1. Al2Si2O7 (C2/c, #15), n-type conduction: HSE06 + spin-orbit coupling 300 K Seebeck coefficient when doped to 1e+18 carriers per cubic centimeter -386 μV K⁻¹, 300 K Seebeck coefficient when doped to 1e+19 carriers per cubic centimeter -197 μV K⁻¹, 300 K Seebeck coefficient when doped to 1e+20 carriers per cubic centimeter -60 μV K⁻¹
2. ScGa6Al (P4/mmm): r2SCAN intensity reflection coefficient at 450 nm 80 %, intensity reflection coefficient at 550 nm 81 %, intensity reflection coefficient at 633 nm 81 %, intensity reflection coefficient at 650 nm 81 %
3. Bi2Pd2Ba (P4/nmm, #129): r2SCAN+rVV10 bare plasma frequency ωpl 4.02 eV, RMS Fermi velocity 5.27 ×10⁵ m/s, ρ0λ product 18.1 ×10⁻¹⁶ Ω m², lowest free-carrier plasma energy 1.77 eV, maximum Drude plasma frequency 4.76 eV, figure of merit ρλ along the optimal transport axis 13.2 ×10⁻¹⁶ Ω m²
4. MnCaBr4 (C2/m, #12): r2SCAN+U+rVV10 shifted to the HSE06 gap energy at which direct absorption first reaches 1 per micrometre 5.09 eV, computed excess of the optical onset over the energy gap 0.42 eV, energy at which direct absorption first reaches 10 per micrometre 5.70 eV, direct contribution to the absorption coefficient at 589 nm 0.00 per μm, ideal PCE at 0.5 μm absorber thickness (direct transitions only) 0.0 %
5. Ga5FeHf (P4/mmm, #123), (112) face, top layer 2 Ga, then HfFeGa: r2SCAN workfunction 4.52 eV
6. PtZr2Sb4 (P21/m, #11): r2SCAN+rVV10 average volume per atom 22.9 A^3/atom
7. Al2Cr (Pnma, #62): r2SCAN 11 component of the elastic stiffness tensor in Voigt notation 210 GPa, 12 component of the elastic stiffness tensor in Voigt notation 81.2 GPa, 13 component of the elastic stiffness tensor in Voigt notation 17.8 GPa, 22 component of the elastic stiffness tensor in Voigt notation 159 GPa, 23 component of the elastic stiffness tensor in Voigt notation 64.4 GPa, 33 component of the elastic stiffness tensor in Voigt notation 208 GPa
8. AlCuPd2 (P4/mmm, #123): r2SCAN average volume per atom 13.6 A^3/atom
9. Ag2TaSe4 (P-42m): r2SCAN+rVV10 computed band gap 0.00 eV
10. GaAlNa2S4 (I-4, #82): r2SCAN+D3(BJ) computed min. direct gap 3.844 eV
11. YLa2Ca2 (P-3m1, #164): r2SCAN E_f 0.02 eV/atom
12. CdZn4Te5 (P3m1): the study of doping limits (r2SCAN, against HSE06's band edges) n-type doping limit below the CBM 0.29 eV
13. Mg3TeO6 (R-3, #148), temp. 300 K: r2SCAN median phonon mean free path for heat conduction 44 nm, κ-weighted median phonon speed 4.1 km s⁻¹, median τ of heat-carrying phonons 9.9 ps
14. AgPtPdSc (Pmmm, #47): r2SCAN orbital-resolved DOS at EF for Sc 3d (eV⁻¹ per Sc atom) 0.12, orbital-resolved DOS at EF for Pd 4d (eV⁻¹ per Pd atom) 0.029, orbital-resolved DOS at EF for Pt 5d (eV⁻¹ per Pt atom) 0.065, orbital-resolved DOS at EF for Ag 4d (eV⁻¹ per Ag atom) 0.039
15. LiBaLaTeO6 (F-43m): r2SCAN average volume per atom 12.8 A^3/atom
16. TaV (P63/mmc): r2SCAN lightness in the CIE L*a*b* color space 83, CIELAB a* -1, CIELAB yellow-blue coordinate b* -1, chroma (C*ab) 1